Calculated properties

Ba10CaLa (space group #139) / r2SCAN meta-GGA / unit-cell volume (Z = 2) 1435 Å³
Ca4Sb2Te (space group #122) / r2SCAN meta-GGA / cell volume (28 atoms) 852.6 Å³ / volume per atom 30.45 Å³
Ni2Se (space group #63) / r²SCAN+rVV10 / unit cell volume 184.1 Å³ / number of atoms in the cell 12
W3TeO12 (space group #38) / DFT (PBEsol) / cell volume V (Z = 2) 440.1 Å³
NiRhTe6 (space group R-3) / r2SCAN meta-GGA / volume of the unit cell (hexagonal axes) 589.4 Å³ / number of formula units Z 3
AuCOBr (space group #59) / DFT-LDA (remark: doubtful: it relaxed to a cell whose proportions differ from the given one's by over 8%) / cell volume V 172.0 Å³ / number of atoms in the cell 8 / volume per atom 21.50 Å³
YLuTi2O7 (space group #5) / r2SCAN meta-GGA / unit-cell volume (22 atoms) 319.5 Å³
BaGdNiFeO5 (space group P4mm) / r²SCAN+U / volume of the conventional unit cell 116.5 Å³ / number of formula units Z 1
CaUN2 (space group #166) / r2SCAN meta-GGA / volume of the unit cell (hexagonal axes, Z = 3) 183.2 Å³
TiNb5 (space group C2/m) / HSE06 hybrid DFT / cell volume (12 atoms) 212.4 Å³
Cs2Zn2W3O12 (space group #146) / r2SCAN meta-GGA / volume of the conventional unit cell (hexagonal axes, Z = 3) 1017 Å³
lithium tetrafluoroborate (space group #152) / r2SCAN meta-GGA / unit cell volume 218.9 Å³ / number of atoms in the cell 18 / volume per atom 12.16 Å³
BaGa4Zn3 (space group #123) / PET-OMat-S (machine-learned potential) / conventional cell volume (8 atoms) 170.8 Å³
SnMo2Se8 (space group #164) / rVV10 / conventional cell volume (Z = 1) 326.7 Å³ / volume per atom 29.70 Å³
Zr4Ni4Sn3Sb (space group #215) / r2SCAN meta-GGA / unit cell volume 228.2 Å³ / number of formula units Z 1
LuAl3 (space group P63/mmc) / r2SCAN meta-GGA / unit cell volume (8 atoms) 147.5 Å³
SrPbLaTaO6 (space group #8) / DFT (PBEsol) / unit cell volume (20 atoms) 301.7 Å³
LaLuSeS2 (space group #62) / r2SCAN meta-GGA / volume of the unit cell (Z = 8) 1000 Å³
GaB3P2Sb2 (space group #35) / r2SCAN meta-GGA / unit cell volume 269.9 Å³ / number of atoms in the cell 16
CaO2 (space group Pa-3) / PET-OMat-S (machine-learned potential) / volume of the conventional unit cell 163.7 Å³ / number of atoms in the cell 12 / volume per atom 13.64 Å³
Al2Si2O7 (space group #15) / r2SCAN meta-GGA / unit-cell volume (44 atoms) 462.9 Å³
Pb3HfZr2Se9 (space group #156) / MACE-MPA-0 (machine-learned potential) / volume of the unit cell (15 atoms) 454.3 Å³
CdAl2B6 (space group #191) / AM05 / conventional cell volume 83.44 Å³ / number of formula units Z 1
LiMgAu (space group #156) / r2SCAN meta-GGA / volume of the unit cell (6 atoms) 100.6 Å³ / volume per atom 16.77 Å³